Simulation summary

We ran DFT-r2SCAN on SrCu4Sn2 (No. 140) and found that its percent change in lattice parameter a per 1% change in volume is 0.37 and its percentage change in lattice constant c for a volume change of 1% is 0.25.
When LiNiMnO4 (No. 74) (start: r²SCAN+U) is calculated with G0W0 from r²SCAN+U, the Eg (G₀W₀ on r²SCAN+U) is 1.20 eV, the spin-conserving Eg^dir (G0W0/r²SCAN+U) is 1.57 eV, the conduction band edge spin splitting (G0W0 on r2SCAN+U) is 1.08 eV and the exchange splitting of the valence band maximum from G₀W₀ on top of r²SCAN+U is 0.96 eV.
We ran r²SCAN+U+rVV10 on Fe2OsBr8 (No. 12) and found that its electron effective mass along a direction 6° from the reciprocal axis c* is 2.5 m₀, its electron effective mass along a direction 6° from [100] is 15 m₀ and its electron effective mass along [010] is 17 m₀.
When LiHfIrGe (No. 216) is calculated with DFT-PBEsol, the orientationally averaged effective hole mass (harmonic average) is 0.632 m₀, the modulus of rigidity (Hill average) is 76.51 GPa, the modulus of elasticity (Hill average) is 199.2 GPa, the single-crystal elastic constant C11 is 226.8 GPa and the single-crystal elastic constant C12 is 138.3 GPa.
When Ca3N2 (R-3c) is calculated with DFT-r2SCAN, the crystal density is 2.72 g cm⁻³, the formation energy with respect to competing phases is 17 meV per atom and the cohesive energy (E_coh) is 4.10 eV/atom. Experiment gives Ca3N2 (Ia-3) a density of 2.63 g/cm³ (288 to 298 K).
We ran GW (G0W0 from r²SCAN) on TiGe2O6 (No. 15) and found that its calculated smallest direct band-gap energy Eg,dir is 6.03 eV, its Z_VBM is 0.76, its quasiparticle renormalization factor Z at the CBM is 0.75, its calculated band gap with SOC is 5.98 eV and its calculated lowest direct energy gap with spin–orbit effects is 6.03 eV.
When BaLa2O4 (No. 63) is calculated with DFT-HSE06, the calculated smallest direct band-gap energy Eg,dir is 4.06 eV.
When Cs4Os2OCl10 (No. 61) is calculated with r²SCAN+rVV10, the Cl 3p electron count per atom (filled states) is 5.5 and the DOS-weighted average of E − E_VBM over occupied Cl 3p states is -2.86 eV.
We ran DFT-r2SCAN on C on Ga's site next to P on N's site in wurtzite GaN (P63mc) (remark: C_Ga–P_N(+1) can rearrange into a lower defect; C_Ga–P_N can rearrange into a lower defect; at or just beyond a band edge in HSE06) and found that its (0/+1) defect level above the top of the valence band is 2.53 eV.
We ran DFT-r2SCAN on LaY2Ni3In3 (Amm2) and found that its position of the reflectivity dip is 460 nm and its reflectance at the dip is 49 %.
When HSF (No. 19) is calculated with HSE06+D3, the softest optical mode frequency at q = 0 (negative if unstable) is 43.80 cm⁻¹.
When Ca2La3Sn3 (P63/mcm) is calculated with DFT-r2SCAN, the La quadrupolar coupling magnitude is 37.9 MHz, the highest La NQR frequency is 7.62 MHz, the main component Vzz of the EFG tensor at Sn is 9.12 ×10²¹ V/m² and the quadrupole asymmetry parameter for tin is 0.59.
We ran DFT-r2SCAN on La2FePt3As4 (No. 115) and found that its DOS at EF with SOC is 0.46 per eV per atom.
When CoGa3 (P42/mnm) is calculated with DFT-r2SCAN, the electron-phonon resistivity at 300 K is 71.0 μΩ·cm.
We ran DFT-r2SCAN on chalcopyrite BeSiAs2 (I-42d) and found that its lattice thermal conductivity along the most conductive direction at 300 K (BTE, r2SCAN) is 124.73 W m-1 K-1 and its increase in κL from natural abundance to isotopically pure at 300 K in r2SCAN is 0.97 %.
We ran GW (G0W0 from r²SCAN) on Hf3Pd4Sb4 (No. 121) and found that its Z_VBM is 0.77 and its quasiparticle renormalization factor Z at the CBM is 0.77.
When the (100) surface of B1 scandium monophosphide (ScP termination above ScP) is calculated with DFT-r2SCAN, the Δz of surface Sc (positive away from the slab center) is -0.10 Å and the Δz of surface P (positive away from the slab center) is 0.07 Å.
When a tin atom occupying an indium lattice site (Sn_In) (site 2 of 3) in Ni6AuIn4Bi (No. 187) (1 in 12) is calculated with r²SCAN+SOC, the density of states N(E) averaged over approximately EF ± 0.4 eV is 0.517 states/eV per atom.
We ran DFT-r2SCAN on Sc2ZnAl2 (C2/m) (remark: metallic, and in good metals electrons carry most of the heat) and found that its bulk modulus divided by modulus of rigidity is 1.86, its compressional wave velocity is 6.15 km s⁻¹, its shear sound velocity is 3.44 km s⁻¹, its average sound velocity is 3.83 km s⁻¹, its ΘD is 427 K and its minimum phonon thermal conductivity is 1.0 W m-1 K-1.
When In4BAs4Sb (No. 160) is calculated with DFT-PBEsol, the softest optical mode frequency at q = 0 (negative if unstable) is 30.47 cm⁻¹.
When YRh2Si2 (I4/mmm) is calculated with DFT-r2SCAN, the phonon cut-off frequency ν_max is 443 cm⁻¹, the average phonon frequency ⟨ω⟩ is 233 cm⁻¹, the TD derived from the average phonon frequency is 446 K, the max. phononic bandgap width is 96 cm⁻¹, the zero-point energy is 43.3 meV per atom and the mass-specific isochoric heat capacity at 298 K is 0.316 J/(g K).
When LaCu2InO5 (No. 7) is calculated with DFT-r2SCAN, the calculated smallest direct band-gap energy Eg,dir is 1.35 eV.
We ran DFT-r2SCAN on Hf11Co4Al9 (No. 65) and found that its Co-projected spin moment magnitude from a calculation with spin-orbit coupling is 0.85 μ_B.
We ran r²SCAN with spin–orbit coupling on n-type carriers in KMnO4 (permanganate of potash) (No. 62) (remark: The electrons are so heavy that they may hop rather than move in bands, which the calculation assumes) and found that its maximum PF/τ at 300 K is 12 ×10¹⁰ W/(m K² s), its maximum PF/τ at 600 K is 13 ×10¹⁰ W/(m K² s) and its maximum PF/τ at 900 K is 12 ×10¹⁰ W/(m K² s).
We ran r²SCAN with spin–orbit coupling on ZrCoGe (No. 62) and found that its orbital moment μL of Co for b-axis magnetisation is 0.064 μ_B and its m_orb(Co) for M ∥ a is 0.049 μ_B.
We ran DFT-r2SCAN on CaMn2Al10 (No. 63) and found that its Mn 3d electron count per atom (filled states) is 6.0, its EF-referenced center of mass of the occupied Mn 3d partial DOS is -2.21 eV, its Al 3p electron count per atom (filled states) is 2.3 and its EF-referenced center of mass of the occupied Al 3p partial DOS is -3.84 eV.
We ran DFT-r2SCAN on Na2PtS2 (No. 36) and found that its max. thickness-shear k² is 0.4 %, its max. e31,f (clamped film) is 0.10 C m⁻² and its highest piezoelectric harvester figure of merit is 0.14 GPa.
When CsTlTeF6 (No. 143) is calculated with DFT-r2SCAN, the DOS effective mass md* of the conduction band is 1.8 m₀, the conduction band effective density of states Nc at 300 K is 6e+19 per cm³, the splitting between the lowest and second-lowest conduction bands is 0.47 eV, the hole effective mass mp* is 2.1 m₀, the hole DOS mass mdh is 2.1 m₀ and the Nv at 300 K is 7.7e+19 per cm³.
We ran DFT-r2SCAN on Cd5OTe4 (No. 119) and found that its calculated Eg is 0.83 eV.
We ran DFT-r2SCAN on LaFeGeN (No. 129) and found that its main component Vzz of the EFG tensor at Ge is 3.36 ×10²¹ V/m², its quadrupole asymmetry parameter for germanium is 0.00, its Ge quadrupolar coupling magnitude is 15.9 MHz, its highest Ge NQR frequency is 2.65 MHz, its main component Vzz of the EFG tensor at N is 2.66 ×10²¹ V/m² and its quadrupole asymmetry parameter for nitrogen is 0.00.
We ran DFT-r2SCAN on Fe2Rh4ZnAl (No. 123) and found that its main component Vzz of the EFG tensor at Rh is -1.05 ×10²¹ V/m², its quadrupole asymmetry parameter for rhodium is 0.94, its main component Vzz of the EFG tensor at Zn is 0.13 ×10²¹ V/m², its quadrupole asymmetry parameter for zinc is 0.00, its Zn quadrupolar coupling magnitude is 0.380 MHz and its highest Zn NQR frequency is 0.114 MHz.
We ran DFT-r2SCAN on Ge 3d in ordered MgSn0.5Ge0.5P2 (No. 82) (reference: germanium, in space group 227) and found that its VBM-referenced binding energy (BE) is 29.39 eV, its core-level shift is 0.03 eV, its initial-state shift is -0.22 eV and its screening contribution to the core-level shift is 0.25 eV.